Task: estimate the r2SCAN result for WRhB in #63.
Answer: bulk elastic modulus 314 GPa

Q: What does r2SCAN give for Be2SnSiAs4 in #82?
A: The bulk elastic modulus is 75 GPa.

Task: estimate the LDA result for ordered Zn0.25Hg0.75S in #160.
Answer: bulk elastic modulus 68 GPa

Q: What does r²SCAN+rVV10 give for La2SnTe in C2/c?
A: The bulk elastic modulus is 52 GPa.

Task: estimate the RPA result for indium antimonide (on the r2SCAN+rVV10 structure).
Answer: bulk elastic modulus 48 GPa
As measured, it has a bulk modulus of 47.4 GPa (zincblende).

Task: estimate the r²SCAN+rVV10 result for Ta3Te4Se2 in #12.
Answer: bulk elastic modulus 38 GPa

Task: estimate the r2SCAN result for Nb2PdAu in #123.
Answer: bulk elastic modulus 200 GPa

Task: estimate the r2SCAN result for Hf2TiO6 in C2/c.
Answer: bulk elastic modulus 111 GPa

Task: estimate the r2SCAN result for CeAuSn in #186.
Answer: bulk elastic modulus 77 GPa

Q: What does r2SCAN give for MgZr3C2 in #194?
A: The bulk elastic modulus is 114 GPa.

Q: What does PET-OMat-S+D3(BJ) (machine-learned potential) give for YAgSe2 in #10?
A: The bulk elastic modulus is 51 GPa.

Task: estimate the r2SCAN result for Ta3Sn in P4/mmm.
Answer: bulk elastic modulus 189 GPa

Task: estimate the r2SCAN result for MgIr3(SO4)6 in #146.
Answer: bulk elastic modulus 67 GPa

Task: estimate the r2SCAN result for Pt4AgZn5 in #123.
Answer: bulk elastic modulus 165 GPa

Q: What does r2SCAN give for Nd2Cu2Hg in #65?
A: The bulk elastic modulus is 68 GPa.

Q: What does r2SCAN give for LiTa3O8 in C2/c?
A: The bulk elastic modulus is 120 GPa.

Q: What does r2SCAN give for W3Be4B4 in #71?
A: The bulk elastic modulus is 267 GPa.

Q: What does r2SCAN give for TiMnGe in #189?
A: The bulk elastic modulus is 114 GPa.

Q: What does r²SCAN+rVV10 give for Cs2CdHfS4 in #70?
A: The bulk elastic modulus is 18 GPa.

Task: estimate the r2SCAN result for YB3C3 in #51.
Answer: bulk elastic modulus 162 GPa

Q: What does PET-OMAD-S+D3(BJ) (machine-learned potential) give for BaCaSeTe in Cm?
A: The bulk elastic modulus is 43 GPa.

Q: What does PBEsol give for MgSc2GeO6 in R3?
A: The bulk elastic modulus is 167 GPa.

Task: estimate the r2SCAN result for SnGeTe3 in #14.
Answer: bulk elastic modulus 16 GPa

Q: What does r2SCAN give for BaLa3Cu2N4 in #38?
A: The bulk elastic modulus is 97 GPa.

Q: What does r2SCAN give for BaSr2O3 in #164?
A: The bulk elastic modulus is 86 GPa.

Task: estimate the MACE-MPA-0 (machine-learned potential) result for Ag12Al5Sn in P-62m.
Answer: bulk elastic modulus 83 GPa

Task: estimate the r²SCAN+rVV10 result for VCd16Sn15As24P8 in #1.
Answer: bulk elastic modulus 61 GPa

Q: What does MACE-MPA-0 (machine-learned potential) give for Ti12ZnSn3 in #229?
A: The bulk elastic modulus is 109 GPa.

Q: What does r2SCAN give for Nd3Cu3Sb4 in #220?
A: The bulk elastic modulus is 79 GPa.

Task: estimate the r2SCAN result for weberite-type Gd3TaO7 in #20.
Answer: bulk elastic modulus 144 GPa

Q: What does r²SCAN+rVV10 give for RbCrP2Se5S2 in #5?
A: The bulk elastic modulus is 22 GPa.

Q: What does r2SCAN give for η-Mo3Ni3C?
A: The bulk elastic modulus is 284 GPa.